Computed values

- MoSnO4 (space group P213): PBEsol lowest q = 0 optical phonon frequency ν_opt (minus sign if imaginary) 47.99 cm⁻¹
- MgPt₂In (space group I4/mmm, tetragonal): r2SCAN lowest q = 0 optical phonon frequency ν_opt (minus sign if imaginary) 79.57 cm⁻¹